Simulation summary

## tetragonal CuFe$_3$Ti$_4$ (P4/mmm)
DFT-r2SCAN results
unit-cell volume: 108.1 Å³
number of formula units Z: 1

## monoclinic ZrO2 (P21/c)
r2SCAN+rVV10 results
unit-cell volume (Z = 4): 140.2 Å³
volume per atom: 11.68 Å³

## orthorhombic MgSe$_4$SnSr (Fdd2)
revPBE+D3 results
unit-cell volume (Z = 32): 6200 Å³

## orthorhombic GeYZn$_2$ (Amm2)
DFT-PBEsol results
unit-cell volume (Z = 4): 289.4 Å³
volume per atom: 18.09 Å³